Simulation summary

Crystal & Symmetry & Functional & C_v(50 K) [J/(mol K)] & C_v(100 K) [J/(mol K)] & C_v(200 K) [J/(mol K)] & C_v(298 K) [J/(mol K)] & C_v(600 K) [J/(mol K)] & C_v(1000 K) [J/(mol K)] \\
\hline
Cu2HgSnTe3S & Cm & r2SCAN+rVV10 & 91.2 & 148.8 & 183.2 & 191.2 & 197.6 & 199.2 \\